Simulation summary

According to DFT-LDA, YNi2GeSb (Fmm2) has a volume of the conventional unit cell (Z = 4) of 333.9 Å³. According to r²SCANh, trigonal WMo2O8 (P-3m1, no. 164) has a volume of the conventional unit cell of 171.4 Å³ and a number of atoms in the cell of 11.